Computed values

According to GW (G0W0@r2SCAN), Te4O9 (R-3) has a computed bandgap energy of 4.16 eV.
According to r2SCAN+rVV10, triclinic C13H13AgN4O4S (P-1) has an energy above the hull (EAH) of 314 meV per atom, a cohesive energy Ec of 4.80 eV/atom and a volumetric mass density of 2.01 g/cm3.
According to WC, cubic Au2CuBi (Fm-3m) has a cell volume per atom of 18.8 Å³/atom.
At the r2SCAN level, rhombohedral SrHgO2 (R-3m) (T = 300 K) shows a phonon frequency at 50% of cumulative κ_lat (grain size 100 nm) of 54 cm⁻¹ and a phonon frequency at 90% of cumulative κ_lat (grain size 100 nm) of 143 cm⁻¹.
According to r2SCAN+U, the (100) surface of GdVO3 (Pnma) has an adsorption energy of atomic hydrogen on a surface anion of 0.01 eV.
According to r2SCAN, ScTi2Al5 (I4/mmm) has a ratio of absorption cross-section to particle volume for a small sphere suspended in water at wavelengths of 400 to 700 nm of 14 μm²/μm³ and a ratio of absorption cross-section to particle volume for a small sphere suspended in water at wavelengths of 700 to 1350 nm of 4.1 μm²/μm³.
According to r2SCAN, trigonal La3Zn2Al (P-3m1) has a mean interband ε″ (800–2500 nm) of 33.
According to r2SCAN, IrTaO4 (I41md) (at 300 K) has a κ_lat of 14 W/(m·K), a phonon thermal conductivity of the isotopically pure crystal of 14 W/(m·K), a lattice thermal conductivity κL for 100 nm grains of 7.4 W/(m·K), a phononic thermal diffusivity of 5.1 mm²/s, a ρc_v of 2.68 MJ/(m³ K) and a heat-capacity-weighted anharmonic phonon linewidth as a percentage of frequency of 1.2.
According to r2SCAN, amorphous Hf68Ta20Si12 oxide (remark: a learned potential made the glass) has an εs of 14.932.
At the r2SCAN+SOC level, electrons in NaGaO2 (Pna21) shows a S (300 K, doping 1e+18 cm⁻³) of -365 μV K⁻¹, a S (300 K, doping 1e+19 cm⁻³) of -179 μV K⁻¹ and a S (300 K, doping 1e+20 cm⁻³) of -52 μV K⁻¹.
At the r2SCAN+rVV10 level, the Lu (0001)/MgAu (111) interface shows a separation work of 2.96 J/m², a minimum distance across the interface d_min of 2.69 angstrom and a contact potential difference of -0.736 eV.
At the r2SCAN+rVV10 level, trigonal CsRbZn2As2 (P-3m1) shows an energy above the hull (EAH) of 2 meV per atom, a cohesive energy Ec of 2.42 eV/atom and a volumetric mass density of 4.77 g/cm3.
According to r2SCAN, Na2Ni2NpSe4 (P-1) has a me* at 19° from a of 1.2 m_e, a me* at 15° from the ab-plane normal of 4.2 m_e and an electron effective mass along a direction 15° from [110] of 6.3 m_e.
At the r2SCAN level, the (100) surface of Hf3SiO8 (P-43m) (ending in 2 O over 2 Hf, from the bulk band edges) shows a conduction band minimum below the vacuum level of 3.24 eV.
At the r2SCAN level, tetragonal ScZr2InC (P4/mmm) shows a shear elastic modulus of 90.9 GPa, an elastic modulus of 220 GPa, a Poisson coefficient of 0.21, a volumetric mass density of 6.22 g/cm3, a bulk modulus under hydrostatic loading of 127 GPa and a universal anisotropy index A^U of 0.12.
At the r2SCAN level, Ca2ZnAsN (P21/m) shows a magnetic moment per atom of 0.00 μB/atom.
According to r2SCAN, HoMoB4 (Pbam) has a K0 of 225 GPa.
According to r2SCAN+rVV10, cubic HgSe (Pm-3n) (remark: elastically unstable) has a volumetric mass density of 6.41 g/cm3. In the lab, HgSe (zincblende, F-43m) shows a density of 8.24 g/cm³ (calculated from unit cell).
According to r2SCAN, Lu3TaO7 (C2221) has a 44 component of the elastic stiffness tensor in Voigt notation of 104 GPa, a 55 component of the elastic stiffness tensor in Voigt notation of 105 GPa and a 66 component of the elastic stiffness tensor in Voigt notation of 76.6 GPa.
According to r2SCAN+SOC, electrons in YF3 (P-3c1) (remark: The electrons are so heavy that they may hop rather than move in bands, which the calculation assumes) has a S (300 K, doping 1e+18 cm⁻³) of -799 μV K⁻¹, a S (300 K, doping 1e+19 cm⁻³) of -601 μV K⁻¹, a S (300 K, doping 1e+20 cm⁻³) of -402 μV K⁻¹ and a S (300 K, doping 1e+21 cm⁻³) of -202 μV K⁻¹.
According to r2SCAN, A15 Mo3Pt (Pm-3n) has a reflectivity (450 nm) of 67 %, a reflectivity (550 nm) of 69 %, a reflectivity (633 nm) of 69 % and a reflectivity (650 nm) of 69 %.
According to PBEsol+SOC, ZrNiAl-type LaPtSn has a plasma frequency along the a axis of 1.6 eV and a Drude plasma energy ħω_p in the c direction of 2.8 eV.
At the r2SCAN level, rhombohedral WFeCo4Al2 (R-3m) shows a cell volume per atom of 12.0 Å³/atom.
At the r2SCAN shifted to the HSE06 gap level, orthorhombic K2PbF4 (Pbam) shows a refractive index extrapolated to infinite wavelength of 1.56, a high-frequency dielectric constant ε∞ of 2.44, a n at 589 nm of 1.58, a long-wavelength Δn of 0.021, a birefringence (λ = 589 nm) of 0.022 and a Vd of 41.
According to r2SCAN+rVV10 with HSE06 band edges, Pnma CaMnO3(001) on R-3m NaN3(01-12) has an Ev(CaMnO3) - Ev(NaN3) of -0.357 eV and an Ec(CaMnO3) - Ec(NaN3) of -3.68 eV.
At the r2SCAN level, MnPdAs (P-62m) shows a formation energy from the elements of -0.43 eV/atom.
At the r2SCAN+rVV10 with HSE06 band edges level, R-3m Bi2GeTe4(0001) on R-3m SrUO4(01-12) shows an Ev(Bi2GeTe4) - Ev(SrUO4) of 1.71 eV.
At the r2SCAN level, tetragonal SrNbNO2 (P4mm) (remark: doubtful: two programs disagree under PBEsol) shows a mean linear expansion coefficient α at room temperature of -2.397 ×10⁻⁶ K⁻¹.
According to r2SCAN+rVV10, CsBeUSe3 (Cmcm) has a cell volume per atom of 30.1 Å³/atom.
According to r2SCAN, monoclinic Ag2(NH3)(N5)2 (P21/c) has a shear elastic modulus of 8.0 GPa, an elastic modulus of 21.5 GPa, a Poisson coefficient of 0.34, a volumetric mass density of 3.21 g/cm3, a bulk modulus under hydrostatic loading of 19.5 GPa and a universal anisotropy index A^U of 1.7.
At the PBEsol+DMFT at 600 K with a fixed double counting, paramagnetic level, monoclinic Ca6CoPd8Si3 (C2/m) (double counting: fixed, bands: pbesol, kelvin: 600) shows a gap in the paramagnetic DMFT spectral function of 0.0 eV, a m*/m_DFT from DMFT of 1.22, an electronic specific heat coefficient γ per formula unit from dynamical mean-field theory of 17.7 mJ/(mol K²), a largest persistent on-site moment along one axis in the paramagnetic DMFT solution of 0.41 μB and a maximum DMFT instantaneous local moment √⟨m_z²⟩ of 1.37 μB.
At the r2SCAN level, monoclinic Mn4N3 (C2/c) shows a volumetric mass density of 6.10 g/cm3, an E_hull (compound itself excluded from the hull) of 42 meV per atom, a cohesive energy Ec of 4.44 eV/atom and a DOS at the Fermi level of 0.47 per eV per atom.